Simulation summary

When GeO₄Pt in C2/m is calculated with r2SCAN+rVV10, the effective mass of holes at 14° to the c-axis is 0.98 m_0, the mh* (14° from a*) is 3.6 m_0 and the b-axis hole effective mass is 9.5 m_0.

We ran r²SCAN on Co₃MgSb₃Ta₂ in Cc and found that its effective mass of holes at 4° to the c-axis is 1.3 m_0, its mh* (4° from a*) is 11 m_0 and its b-axis hole effective mass is 15 m_0.

When CoCsNpSe₃ in Cmcm is calculated with r2SCAN+rVV10, the mh* along c is 2.1 m_0 and the mh* along a is 2.7 m_0.

We ran r²SCAN on CuLuSSe in P3m1 and found that its hole effective mass in the ab plane is 0.56 m_0 and its mh* along c is 1.1 m_0.

When Mg₆MnO₈V in P4/mmm is calculated with r2SCAN+U, the hole effective mass in the ab plane is 3.1 m_0.

We ran r²SCAN on terbium sesquioxide (Tb₂O₃) in P3̄m1 and found that its hole effective mass in the ab plane is 1.8 m_0 and its mh* along c is 0.76 m_0.

When Li₂O₆PdTe in Pnn2 is calculated with r²SCAN, the b-axis hole effective mass is 2.5 m_0, the mh* along a is 12 m_0 and the mh* along c is 18 m_0.

When zirconium molybdate (ZrMo₂O₈) in P3̄m1 is calculated with r²SCAN, the hole effective mass in the ab plane is 5.1 m_0 and the mh* along c is 7.9 m_0.

When CoV3(PO4)6 in P1 is calculated with r2SCAN+U, the effective hole mass along a direction tilted 3° from the normal to the a–b plane is 4.6 m_0, the hole eff. mass (29° from a) is 22 m_0 and the effective mass of holes at 3° to the b-axis is 24 m_0.

We ran r²SCAN on copper(I) vanadate (Cu₃VO₄) in I4̄2m and found that its hole effective mass in the ab plane is 2.6 m_0 and its mh* along c is 2.2 m_0.

When Bi₉O₂₆Si₆ in P1 is calculated with r²SCAN, the hole effective mass at 20° from the normal to the ac plane is 2.9 m_0, the hole mass along an axis tilted 11° from [011] is 4.8 m_0 and the mh* (2° from a*) is 12 m_0.

We ran r2SCAN+rVV10 on C₁₁H₁₉ClN₂Pd in P1̄ and found that its hole eff. mass (8° from a) is 20 m_0.

When MgB2C2 in Pnnm is calculated with r²SCAN, the mh* along c is 0.66 m_0, the mh* along a is 0.69 m_0 and the b-axis hole effective mass is 2.3 m_0.

When C₂GdKO₆ in C2/c is calculated with r²SCAN, the effective hole mass along a direction tilted 29° from the normal to the a–b plane is 2.5 m_0, the b-axis hole effective mass is 3.4 m_0 and the hole eff. mass (29° from a) is 19 m_0.

We ran r2SCAN+U on CoF₆Mg in P3̄1c and found that its hole effective mass in the ab plane is 5.3 m_0 and its mh* along c is 4.5 m_0.

When Fr₂O₇Pu₂ in C2/m is calculated with r²SCAN, the mh* along a is 1.3 m_0 and the b-axis hole effective mass is 2.4 m_0.